We ran DFT-PBEsol on AuPO4 (C2/c, #15) (remark: doubtful: two programs disagree under PBEsol) and found that its mean linear thermal expansion coefficient at 300 K is 4.515 10⁻⁶/K.

We ran DFT (r2SCAN) on BeO (P42/mnm, #136) (remark: doubtful: two programs disagree under PBEsol) and found that its mean linear thermal expansion coefficient at 300 K is 4.517 10⁻⁶/K and its mean Grüneisen parameter at 300 K is 0.926. As measured, BeO (P63mc) has a linear thermal expansion coefficient of 8.9 10⁻⁶/K (ceramic, 298 to 1273 K, nominally 99.5% pure). As measured, BeO (bromellite, P63mc) has a Grüneisen parameter of 1.27 (298 K).